1. Zn3CuSr3 [C2/m, no. 12]: r2SCAN bulk modulus 31 GPa
2. CoIr2W [Ama2, no. 40]: MACE-MPA-0 (machine-learned potential) bulk modulus 356 GPa
3. AgCuSc2 [Fm-3m, no. 225]: r2SCAN bulk modulus 92 GPa
4. GaAl4P4As [Cm]: PET-OMat-S (machine-learned potential) bulk modulus 78 GPa
5. Ge3P4 [P-43m, no. 215]: r2SCAN bulk modulus 64 GPa
6. Cu [Fm-3m]: MACE-MPA-0 (machine-learned potential) bulk modulus 131 GPa; vs observed: bulk modulus 140 GPa (293 K, soft)
7. Au11Cu54 [P-6, no. 174]: r2SCAN bulk modulus 156 GPa
8. ScMg2SbO6 [R3, no. 146]: r2SCAN bulk modulus 174 GPa